First-principles data

NiPtY2 in No. 11
functional: r2SCAN
permittivity at 633 nm (ε1): -2.1
permittivity at 633 nm (ε2): 18